Computed values

CoTiW$_2$S$_6$ (Pmmn, No. 59) was studied in PET-OMat, harmonic, on a structure that the potential relaxed and DFT didn't, where its frequency of the softest zone-centre optic mode with a machine-learning interatomic potential (negative when imaginary) equals 24 1/cm, its highest Γ-point phonon frequency without LO-TO splitting (machine-learning potential) equals 427 1/cm, its lowest vibrational wavenumber among modes that double the unit cell (machine-learned force field, negative when imaginary) equals 10 1/cm, its largest imaginary phonon frequency from a machine-learning potential (given as negative, 0 if none) equals 0 1/cm, its MLIP maximum phonon frequency equals 427 1/cm and its first moment of the normalised phonon DOS from a machine-learned potential equals 259 1/cm.
AlVO4 (C2/m) was studied in a learned potential, harmonic, on a structure that the potential relaxed and DFT didn't, where its frequency of the softest zone-centre optic mode with a machine-learning interatomic potential (negative when imaginary) equals 147 1/cm, its highest Γ-point phonon frequency without LO-TO splitting (machine-learning potential) equals 986 1/cm, its lowest vibrational wavenumber among modes that double the unit cell (machine-learned force field, negative when imaginary) equals 89 1/cm, its largest imaginary phonon frequency from a machine-learning potential (given as negative, 0 if none) equals 0 1/cm, its MLIP maximum phonon frequency equals 1074 1/cm and its first moment of the normalised phonon DOS from a machine-learned potential equals 462 1/cm.
NF$_3$ (P6$_3$mc, No. 186) was studied in a learned potential, harmonic, on a structure that the potential relaxed and DFT didn't, where its frequency of the softest zone-centre optic mode with a machine-learning interatomic potential (negative when imaginary) equals 8 1/cm, its highest Γ-point phonon frequency without LO-TO splitting (machine-learning potential) equals 1054 1/cm, its lowest vibrational wavenumber among modes that double the unit cell (machine-learned force field, negative when imaginary) equals 20 1/cm, its largest imaginary phonon frequency from a machine-learning potential (given as negative, 0 if none) equals 0 1/cm, its MLIP maximum phonon frequency equals 1054 1/cm and its first moment of the normalised phonon DOS from a machine-learned potential equals 405 1/cm.